First-principles data

We ran a learned potential, quasi-harmonic to first order, on a structure that the potential relaxed and DFT didn't on cubic Ni3Ga4Si3 (Im-3m) and found that its direction-averaged linear CTE at room temperature (MLIP) is 16.2 ppm/°C, its linear thermal expansivity α averaged over 300–1000 K with a machine-learned force field is 17.2 ppm/°C, its average Grüneisen parameter at room temperature from a machine-learning potential is 2.13, its thermal pressure coefficient at room temperature from a machine-learning potential is 5.83 MPa/K, its axial thermal expansivity along a at room temperature using a machine-learned force field is 16.2 ppm/°C and its linear thermal expansion coefficient along the b axis at room temperature from a machine-learned potential is 16.2 ppm/°C. We ran r²SCAN on rhombohedral copper oxoselenite (Cu2O(SeO3)) (R3m) and found that its density ρ is 4.84 g/cc, its energy relative to the most stable decomposition products is 134 meV atom⁻¹ and its atomization energy per atom is 3.75 eV per atom. When half-Heusler LiInGe (F-43m) is calculated with PET-OMAD-S (machine-learned potential), the volume is 20.7 Å³/atom. We ran r²SCAN on tetragonal YScCu2Zn (P42/mnm) and found that its density ρ is 5.89 g/cc, its energy relative to the most stable decomposition products is 76 meV atom⁻¹, its atomization energy per atom is 3.72 eV per atom and its density of states at the Fermi level is 0.91 per eV per atom. We ran revPBE on cubic Sr2TaTiO6 (Fm-3m) and found that its DOS near E_F (about ±0.4 eV) is 0.228 states/eV per atom. We ran PBEsol on hexagonal TiWRuC (P-6m2) and found that its softest optical mode frequency at q = 0 (negative if unstable) is 56.51 1/cm. We ran r²SCAN on monoclinic Cs3Cu8Se6 (C2/m) and found that its enthalpy of formation is -0.56 eV per atom. When rhombohedral molybdenum dioxydifluoride (MoO2F2) (R3) is calculated with r²SCAN, the volume is 16.5 Å³/atom. We ran r²SCAN on trigonal SrAl2H2 (P-3m1) and found that its net magnetic moment μ is 0.00 μB/atom. We ran rev-vdW-DF2 on RbHS·H2O (Cmc21) and found that its density ρ is 2.29 g/cc and its energy relative to the most stable decomposition products is 14 meV atom⁻¹. We ran BEEF-vdW on tetragonal AcNi2As2 (I4/mmm) and found that its net magnetic moment μ is 0.00 μB/atom. When hexagonal K2CoH7 (P63mc) is calculated with r²SCAN, the volume is 11.9 Å³/atom. We ran PBE on monoclinic CsBaSbSe4 (P21/m) and found that its density ρ is 4.28 g/cc, its energy relative to the most stable decomposition products is 6 meV atom⁻¹ and its atomization energy per atom is 3.28 eV per atom. We ran r²SCAN on hexagonal NaPbF3 (P63) and found that its density ρ is 5.81 g/cc and its atomization energy per atom is 3.96 eV per atom. When trigonal RbVTeO6 (P3) is calculated with r2SCAN+U, the net magnetic moment μ is 0.00 μB/atom. We ran PBEsol on trigonal ScMn2Sb2 (P-3m1) and found that its volume is 21.2 Å³/atom. We ran rev-vdW-DF2 on rhombohedral Na3HO (R3c) and found that its volume is 16.0 Å³/atom. When orthorhombic Rb2Au3Tl (Pmma) is calculated with HSEsol, the net magnetic moment μ is 0.00 μB/atom. When tetragonal CdZnS2 (P-4m2) is calculated with PET-OMAD-S+D3(BJ) (machine-learned potential), the softest optical mode frequency at q = 0 (negative if unstable) is 65.51 1/cm. When TlAg2I3 (Cmcm) is calculated with HSE06@PBE, the calculated min. direct gap is 2.942 eV. When β-elemental tin (I41/amd) ((001) biaxial strain, ε_∥ = +4.5%, ε_⊥ = 0) is calculated with PBE, the softest optical mode frequency at q = 0 (negative if unstable) is 29.07 1/cm. When tetragonal ScZr3Cd4 (I4/mmm) is calculated with PBE, from the Fermi surface, the average unscreened plasma frequency is 2.20 eV. We ran HSE06@PBE on tetragonal LuBi2O4Cl (P4/mmm) and found that its calculated band gap is 2.44 eV. When rhombohedral AgCuF6 (R-3) is calculated with PBE, the site magnetic moment (max.) is 0.67 μB and the μ_0M is 0.00 T. When monoclinic germylpotassium (KGeH3) (Cm) is calculated with r2SCAN+rVV10, the density ρ is 2.18 g/cc, the energy relative to the most stable decomposition products is 24 meV atom⁻¹ and the atomization energy per atom is 2.57 eV per atom. When triclinic BiMnVO5 (P-1) is calculated with r2SCAN+U, the density ρ is 5.80 g/cc and the energy relative to the most stable decomposition products is -26 meV atom⁻¹. When Si, doped with 10^20.16 cm⁻³ Ga, grown at 900 °C is calculated with our DFT code (r2SCAN), the log10 of the free hole concentration p in cm⁻³ is 20.16 and the acceptor transition level relative to the VBM is 0.0398 eV. When a crystal of AlSb grown at anion share 0.5 and a temperature of 800 °C, with zinc doping of 10^19 per cm³ is calculated with VASP (PBEsol with hybrid band edges), the log10 of the free hole concentration p in cm⁻³ is 19.00, the acceptor transition level relative to the VBM is 0.0335 eV, the log10 dopant solubility [cm^-3] is 19.80 and the dopant chemical potential relative to saturation is -0.343 eV. We ran HSE06 on cubic perovskite AgMgF3 (Pm-3m) and found that its net magnetic moment μ is 0.00 μB/atom. When monoclinic LiBS2O8 (Pc) is calculated with r²SCAN, the density ρ is 2.28 g/cc, the energy relative to the most stable decomposition products is -22 meV atom⁻¹ and the atomization energy per atom is 4.81 eV per atom. We ran PBEsol on γ-vanadium dihydride (Fm-3m) ((001) biaxial strain, ε_∥ = -1.5%, ε_⊥ = 0) and found that its average nearest-neighbor distance ⟨d_NN⟩ is 1.785 Å, its shortest center-to-vertex distance in the H coordination polyhedron is 1.785 Å and its maximum first-shell bond length around hydrogen is 1.785 Å. When monoclinic KCuMn2O6 (C2/m) (element: Cu) is calculated with PBEsol+U+V (U and V by linear response), the maximum local magnetic moment (PBEsol+U+V) is 2.87 μB.